{"compound": "monoclinic WTe₃O₁₂", "space_group": "P2", "method": "r²SCAN", "elastic constant C11 [GPa]": 89.5, "elastic constant C12 [GPa]": 53.9, "elastic constant C13 [GPa]": 25.6, "elastic constant C22 [GPa]": 198, "elastic constant C23 [GPa]": 103, "elastic constant C33 [GPa]": 199}
{"compound": "hexagonal CaRh₃ZnGa", "space_group": "P-6m2", "method": "r²SCAN", "3d-projected local density of states at the Fermi level per eV per calcium atom": 0.18, "4d-projected local density of states at the Fermi level per eV per rhodium atom": 0.63, "3d-projected local density of states at the Fermi level per eV per zinc atom": 0.020, "4s-projected local density of states at the Fermi level per eV per gallium atom": 0.10, "4p-projected local density of states at the Fermi level per eV per gallium atom": 0.25}